Within r2SCAN meta-GGA, monoclinic SrCaCoN₂ (space group No. 12) is found to have a largest spin moment within a sphere of 1.63 μB. Within r2SCAN meta-GGA, eta-AuSn₄ (space group No. 68) ((001)-plane biaxial strain: +2%) is found to have a longest distance from Sn to its first shell of neighbours of 3.105 Å and a strain normal to the (001) plane of -1.911 %. tetragonal In₂GaP₃ (space group No. 119) ((001)-plane biaxial strain: -0.75%) was studied in r2SCAN meta-GGA, where its lowest optical phonon at the zone centre (negative if imaginary) equals 66.95 cm⁻¹, its mean lattice thermal conductivity at 300 K equals 44.31 W/(m K), its lattice thermal conductivity across the c axis at 300 K equals 48.16 W/(m K) and its mean lattice thermal conductivity at 300 K with a single isotope of each element equals 45.43 W/(m K). Within r2SCAN meta-GGA, monoclinic Ag₄Au₃Ga₂ (space group No. 12) is found to have a states at Fermi level with spin-orbit coupling of 0.25 per eV per atom.